crystal, symmetry, functional, result
Ba2CaMgCd2Sb2As2, Cm, PBEsol, volume of the conventional unit cell (20 atoms) 575.1 Å³
rhombohedral Sr4LaSbTe2Se2, R3m, r2SCAN+rVV10, volume of the conventional unit cell (hexagonal axes) 1021 Å³; number of formula units Z 3
rhombohedral Li16Nb2N8O, R-3, PBE, volume of the conventional unit cell (hexagonal axes) 786.2 Å³; number of formula units Z 3
triclinic ordered IrSn0.5Ge0.5Se4, P-1, rVV10, volume of the conventional unit cell 283.3 Å³; number of atoms in the cell 12
Ba2CuPuO6, I4/m, r2SCAN+U, volume of the conventional unit cell (20 atoms) 290.8 Å³
orthorhombic Ca2SnO4, Pbam, PBE, volume of the conventional unit cell 188.8 Å³; number of atoms in the cell 14
monoclinic Ga4Sb3Bi, Cc, PBEsol, volume of the conventional unit cell (32 atoms) 936.7 Å³
cubic CuAg3I4, P-43m, GFN1-xTB (tight binding), volume of the conventional unit cell 274.2 Å³; number of atoms in the cell 8